Computed values

| formula | symmetry | functional | result |
|---|---|---|---|
| As₂HfSn₂Zr | P4mm | hybrid DFT (HSE06) | unit cell volume (6 atoms) 128.4 Å³ |
| La₄Ni₃Pt | Pmm2 | r2SCAN+rVV10 | unit cell volume (8 atoms) 184.0 Å³ |